First-principles data

NbV6Mo in Amm2
functional: DFT (r2SCAN)
worst-axis resistivity scaling figure of merit ρ_0 × λ: 14.9 ×10⁻¹⁶ Ω m²

Hf6NbIr5 in Cmmm, Ir-193 Mossbauer data
functional: DFT (r2SCAN)
average isomer shift relative to Ir metal: 1.31 mm/s